Compound & Symmetry & System & Theory & Remark & Result \\
\hline
Cu10Hg3S20Sn5Zn2 & C2, No. 5 & - & r²SCAN & - & single-crystal elastic constant C44 40.1 GPa; single-crystal elastic constant C55 23.6 GPa; single-crystal elastic constant C66 37.7 GPa; single-crystal elastic constant C15 -9.5 GPa; single-crystal elastic constant C25 -0.5 GPa; single-crystal elastic constant C35 9.6 GPa \\
GeO6SrTe & P312, No. 149 & Sb_Te & HSE06 & further charges may be stable & transition level ε(+/0) measured from the VBM 0.48 eV; donor ionization energy (+/0) 4.65 eV; acceptor ionization energy (0/-) 1.23 eV; transition level ε(0/-) measured down from the CBM 3.90 eV \\
Cu2InAlTe4 & I-42m & at 300 K & r²SCAN+rVV10 & - & 50% thermal conductivity accumulation frequency 29 cm-1; 90% thermal conductivity accumulation frequency 68 cm-1 \\
Ir2MnRh5 & I4/mmm, No. 139 & - & r²SCAN & metallic, and in good metals electrons carry most of the heat & K/G 1.69; longitudinal wave velocity 5.74 km s⁻¹; transverse sound velocity 3.30 km s⁻¹; Debye sound velocity v_D 3.67 km s⁻¹; Debye temperature (Θ_D) 454 K; minimum lattice thermal conductivity 1.2 W m-1 K-1 \\
FeO6Sb3 & P21/c, No. 14 & - & r²SCAN+U+rVV10 & - & ρ_calc 5.77 g/cm^3; energy relative to competing phases 9 meV per atom \\
Mo2Nb6Ta3Ti & Immm, No. 71 & - & rMS-RPBEl & doubtful: it includes the strain energy of another functional's geometry & ΔE_mix vs. Immm Nb6Mo5Ti and Immm Nb6Ta5Ti 4.304 meV per atom \\
K2Zn(H2P2O7)2·2H2O & P-1, No. 2 & - & r²SCAN + spin-orbit coupling & - & valence-band spin-splitting energy 0.00 meV; valence-band spin-splitting coefficient α 0.00 eV Å; conduction band spin-splitting energy 0.00 meV; k-linear conduction-band spin-splitting coefficient 0.00 eV Å \\
Al2Ca3O12Si3 & Ia-3d, No. 230 & Al_Ca & HSE06 & - & transition level ε(+/0) measured from the VBM 6.04 eV; donor ionization energy (+/0) 1.03 eV; acceptor ionization energy (0/-) 6.38 eV; transition level ε(0/-) measured down from the CBM 0.69 eV \\